First-principles data

## Be2SnSiP4 (I-4, #82)
r2SCAN+rVV10 results
unit cell volume: 289.9 Å³
number of formula units Z: 2

## VPO5 (P4/nmm, #129)
PBEsol results
unit cell volume: 165.0 Å³
number of atoms in the cell: 14

## HfNi4Au (F-43m, #216)
BLYP results
unit cell volume: 331.9 Å³
number of atoms in the cell: 24
volume per atom: 13.83 Å³

## K3Ni2F7 (I4/mmm, #139)
r2SCAN+U results
unit cell volume: 338.9 Å³
number of atoms in the cell: 24

## FeMoF5 (C2/c)
r2SCAN+U results
unit cell volume (Z = 4): 404.9 Å³

## ZnCd4S2Se3 (R3m)
MS-PBEl results
unit cell volume (hexagonal axes): 803.9 Å³
number of formula units Z: 3
volume per atom: 26.80 Å³

## Sc2ZrAlC2 (P63/mmc)
PBEsol results
unit cell volume: 189.5 Å³
number of formula units Z: 2
volume per atom: 15.79 Å³

## In2Ga3AsSb4 (R3m, #160)
PBEsol results
unit cell volume (hexagonal axes): 890.1 Å³
number of atoms in the cell: 30